| Formula | Space group | Method | Remark | Result |
|---|---|---|---|---|
| RbPCl3F | P1 | r²SCAN | - | unit cell volume (6 atoms) 173.2 Å³ |
| Al₃P₂As | #119 | SCAN+rVV10 | - | unit cell volume (12 atoms) 253.1 Å³ |
| Ni₇Ge₄ | #187 | r²SCAN | - | conventional cell volume 133.2 Å³; number of formula units Z 1; volume per atom 12.11 Å³ |
| trititanium tetranitride (Ti₃N₄) | #166 | PET-OMAD-S (machine-learned potential) | - | volume of the conventional unit cell (hexagonal axes, 21 atoms) 204.0 Å³ |
| Y₄Al₃GaO₁₂ | #2 | r²SCAN | - | volume of the unit cell 207.7 Å³; number of atoms in the cell 20; volume per atom 10.39 Å³ |
| RuWO₄ | #30 | r²SCAN | - | unit-cell volume 126.4 Å³; number of formula units Z 2; volume per atom 10.53 Å³ |
| HfZrTi₂N₄ | #25 | optB86b-vdW | - | unit cell volume 85.23 Å³; number of formula units Z 1; volume per atom 10.65 Å³ |
| manganese(II) selenide (MnSe) | #129 | GGA-PBE | - | volume of the unit cell (4 atoms) 86.84 Å³; volume per atom 21.71 Å³ |
| theta-Ni2Si | P63/mmc | GGA-PBEsol | - | cell volume (6 atoms) 63.74 Å³ |
| CrMoN₂ | #8 | MACE-MPA-0 (machine-learned potential) | - | unit cell volume 75.08 Å³; number of formula units Z 2 |
| HfO2 | P42/nmc | r²SCAN+rVV10 | - | volume of the conventional unit cell (6 atoms) 65.05 Å³ |
| WCrNi₆ | #25 | PET-OMat-S (machine-learned potential) | - | unit cell volume 91.43 Å³; number of atoms in the cell 8 |
| In₂TeSSe | #9 | PBEsol+D3(BJ) | doubtful: it relaxed to a cell whose proportions differ from the given one's by over 8% | conventional cell volume 612.6 Å³; number of formula units Z 4; volume per atom 30.63 Å³ |
| HfZr₃Mo₄Si₄ | #6 | r²SCAN | - | unit-cell volume 201.1 Å³; number of formula units Z 1; volume per atom 16.75 Å³ |
| La₂CuAl | #123 | PET-OMAD-S (machine-learned potential) | doubtful: it relaxed to a cell whose proportions differ from the given one's by over 8% | cell volume 96.20 Å³; number of atoms in the cell 4 |
| CsFeWCl7 | P42/mmc | r²SCAN+rVV10 | - | unit cell volume 502.8 Å³; number of formula units Z 2; volume per atom 25.14 Å³ |